First-principles data

r2SCAN run on Mg6Rh5Zn (space group Immm) finished: states at the Fermi level = 0.34 per eV per atom
r2SCAN+rVV10 run on melt-quenched amorphous La0.62Hf0.38OxNy (N/(N+O) = 0.35) (remark: a learned potential made the glass; this method failed its lab check; its conductivities tend to be low) finished: Allen-Feldman thermal conductivity at 300 K = 0.705 W/(m K), thermal diffusivity at 300 K = 0.343 mm²/s
r2SCAN run on Pt4AgB (space group C2/c) finished: formation energy = -0.14 eV per atom
r2SCAN+rVV10 run on ZnTc2O8 (space group P-3m1) finished: energy above hull = 0.0 meV/atom, cohesive energy = 4.96 eV/atom, density = 3.88 g/cm³
r2SCAN+rVV10 run on C8H8ClNO2 (space group P21) finished: energy above hull = 255 meV/atom, cohesive energy = 4.88 eV/atom, density = 1.58 g/cm³
r2SCAN+U run on FeZrTaO6 (space group P42nm) finished: mean Bader charge (Fe) = 1.99 e, mean Bader charge (Zr) = 2.71 e, mean Bader charge (Ta) = 3.05 e, mean Bader charge (O) = -1.29 e
r2SCAN+U run on Na2UV2O6 (space group C2/m) finished: mean electron effective mass = 2.50 electron masses
rev-vdW-DF2 run on CaPdAuAg (space group I-4m2) (remark: doubtful: it includes the strain energy of another functional's geometry) finished: formation energy = -0.49 eV per atom
r2SCAN+U run on SrNi(SO4)2 (space group R-3), at 300 K finished: frequency below which heat is carried in 100 nm grains (50%) = 85 cm-1, frequency below which heat is carried in 100 nm grains (90%) = 209 cm-1
r2SCAN run on HfNiPd2 (space group P4/mmm) finished: resistivity times mean free path along worst axis = 54.0 ×10⁻¹⁶ Ω m²
r2SCAN+rVV10 run on Na3CdIn3Br8 (space group R-3m) finished: hole mass (in the ab plane) = 3.0 m_e, hole mass (along c) = 0.35 m_e
r2SCAN run on La4AgGeN (space group Cmcm) finished: interband ε2 (0.5 eV) = 47, interband ε2 (0.75 eV) = 33, interband ε2 (1 eV) = 26, interband ε2 (1.25 eV) = 24, interband ε2 (1.5 eV) = 21, interband ε2 (2 eV) = 14
HSE06 run on CaNb2S6 (space group C2/m), -2% uniaxial strain along [100] finished: volume = 24.2 Å³ per atom
r2SCAN run on SrAl2O(BO3)2 (space group R-3c) finished: electrons per atom (filled shells, Al 3p) = 0.7, band centre from the valence band top (filled shells, Al 3p) = -3.31 eV, electrons per atom (filled shells, B 2p) = 1.0, band centre from the valence band top (filled shells, B 2p) = -4.50 eV, electrons per atom (filled shells, O 2p) = 5.1, band centre from the valence band top (filled shells, O 2p) = -2.59 eV
r2SCAN+SOC run on ZrAl2B28 (space group P1) finished: valence spin splitting = 0.00 meV, conduction spin splitting = 11 meV
r2SCAN run on RbF·H2O (space group Pnma), (101) surface, ending in F over RbH2 finished: outer atoms move out from slab middle (F) = -0.21 Å
r2SCAN run on Hf2InB2 (space group Cmmm), on the lattice of Ti2InB2 finished: density of states within about 0.2 eV of the Fermi level = 0.262 states/eV per atom, Drude plasma energy (mean over directions) = 4.731 eV, resistivity times mean free path, ρλ (mean over directions) = 14.96 10⁻¹⁶ Ω m²
r2SCAN run on Sc2GeO5 (space group C2/c), at 600 K finished: lattice thermal conductivity = 4.9 W/(m K), isotopically pure lattice thermal conductivity = 4.9 W/(m K), lattice thermal conductivity in 100 nm grains = 3.6 W/(m K), lattice thermal diffusivity = 1.6 mm²/s, isochoric heat capacity = 2.98 MJ/(m³ K), heat capacity weighted anharmonic linewidth percent of frequency = 2.9
HSE06+SOC run on AuSbO3 (space group C2/m), electron carriers finished: highest power factor over relaxation time (300 K) = 2.7 ×10¹⁰ W/(m K² s), highest power factor over relaxation time (600 K) = 7.8 ×10¹⁰ W/(m K² s), highest power factor over relaxation time (900 K) = 14 ×10¹⁰ W/(m K² s)
r2SCAN shifted to the HSE06 gap run on Cs3HgZn2F9 (space group P-3m1) finished: refractive index at long wavelengths = 1.63, electronic permittivity = 2.65, refractive index at 589 nm = 1.65, birefringence at long wavelengths = 0.001, birefringence at 589 nm = 0.001, Abbe number = 53
r2SCAN+rVV10 run on HfTeS4 (space group C2/m) finished: elastic constant (C46) = -14.9 GPa
r2SCAN run on Cs3Ir2H9 (space group P63/mmc) finished: mean phonon frequency (Cs) = 55 cm-1, mean phonon frequency (Ir) = 108 cm-1, mean phonon frequency (H) = 1110 cm-1
r2SCAN run on trigonal kalsilite (KAlSiO4) finished: vibrational free energy (50 K) = 85 meV/atom, vibrational free energy (100 K) = 83 meV/atom, vibrational free energy (200 K) = 73 meV/atom, vibrational free energy (298 K) = 57 meV/atom, vibrational free energy (600 K) = -26 meV/atom, vibrational free energy (1000 K) = -187 meV/atom
r2SCAN+rVV10 run on melt-quenched amorphous Ge11S33Sb31Se25 (remark: a learned potential made the glass) finished: density = 4.346 g/cm³, Young's modulus = 18.421 GPa, mean coordination = 2.583, mean bond length = 2.503 Å, formation energy = -0.194 eV/atom
r2SCAN run on Ca2Pd2Ga (space group C2/c) finished: mean Bader charge (Ca) = 1.36 e, mean Bader charge (Pd) = -1.21 e, mean Bader charge (Ga) = -0.31 e
r2SCAN run on Sr2Bi2O2S3 (space group C2/m) finished: mean on site force constant (Sr) = 94 N/m, mean on site force constant (Bi) = 166 N/m, mean on site force constant (O) = 157 N/m, mean on site force constant (S) = 66 N/m
r2SCAN run on CsY3Cu2Te6 (space group C2/m) finished: calculated band gap = 0.65 eV
r2SCAN+SOC run on Sr3Ge2N2 (space group P21/m) (remark: The undoped crystal's own electrons and holes change the coefficient by 10 μV/K or more up to 10²¹ per cm³ at 300 K, up to 10²¹ at 600 K and up to 10²¹ at 900 K, and the second set's often at heavier doping and lower temperature too. Those values, of which some even have their sign reversed, hang on the overlap, and on giving electrons and holes the same relaxation time. r2SCAN can close a real gap. HSE06 gives these bands no gap) finished: undoped conductivity over relaxation time (third, 300 K) = 4.8 ×10¹⁸ per Ω m s, undoped conductivity over relaxation time (third, 600 K) = 4.8 ×10¹⁸ per Ω m s, undoped conductivity over relaxation time (third, 900 K) = 4.8 ×10¹⁸ per Ω m s
r2SCAN with HSE06 band edges run on film of Nb6C5 on GaN(10-10) (remark: this method failed its lab check) finished: electron barrier = 0.64 eV, hole barrier = 2.51 eV
r2SCAN+U+rVV10 run on BiV3O6 (space group Pbcm) finished: density = 6.76 g/cm³, energy above competing phases = 27 meV/atom
r2SCAN run on HfNb2Fe (space group Cmcm) finished: sizes of spin moments (with spin-orbit coupling, Fe) = 1.01 μB, net spin moment (with spin-orbit coupling) = 0.64 μB per formula unit
r2SCAN run on In3Ga3AlAs7 (space group R3m), on the lattice of In3Ga3AlSb7 finished: mean distance to the nearest neighbour = 2.685 Å, mean distance from the As site to its 4 nearest neighbours = 2.740 Å